Computed values

β-Si3N4 (P63/m); HSE06; unit cell volume (Z = 2) 145.2 Å³; volume per atom 10.37 Å³
monoclinic Mo2SnSe5 (P2_1); r2SCAN+rVV10; cell volume V 725.4 Å³; number of atoms in the cell 32
Na3Sn2ClF6 (R-3c); PBE; volume of the conventional unit cell (hexagonal axes) 1332 Å³; number of formula units Z 6
MnFeSb6 (C2/m); r2SCAN+rVV10; cell volume V 791.7 Å³; number of formula units Z 4
RhPS (P213); PBEsol; cell volume 177.1 Å³; number of atoms in the cell 12
trigonal dipotassium hexafluorotitanate (P-3m1); r2SCAN+rVV10; unit cell volume 125.5 Å³; number of formula units Z 1; volume per atom 13.95 Å³
orthorhombic Zn2InMg (Cmmm); BEEF-vdW (remark: doubtful: it relaxed to a cell whose proportions differ from the given one's by over 8%); unit cell volume (8 atoms) 163.1 Å³
tetragonal AgMg4Sc3 (P4/mmm); r²SCAN; unit cell volume (Z = 1) 175.5 Å³; volume per atom 21.94 Å³
monoclinic SnMgCSe (C2); MACE-MPA-0 (machine-learned potential); unit-cell volume 330.1 Å³; number of atoms in the cell 16
tetragonal Li4Cs2Br5Cl (I-42m); PBEsol; volume of the unit cell (Z = 2) 675.5 Å³
hexagonal Ga2Sc3Na3N6 (P-6); r²SCAN; cell volume (14 atoms) 186.7 Å³
hexagonal AgLuGe (P-62m); r²SCAN; unit cell volume (9 atoms) 176.4 Å³
cubic GaMgSc2 (Fm-3m); PBEsol; volume of the unit cell (Z = 4) 314.5 Å³; volume per atom 19.66 Å³
Hf3Pt2 (C2/m); r²SCAN; unit cell volume (Z = 2) 210.6 Å³; volume per atom 21.06 Å³
orthorhombic Au2Ag2OSe (Amm2); PBE; cell volume V 263.6 Å³; number of formula units Z 2; volume per atom 21.96 Å³
α-ThSi2-type lanthanum disilicide; PBEsol; volume of the conventional unit cell (12 atoms) 252.1 Å³; volume per atom 21.01 Å³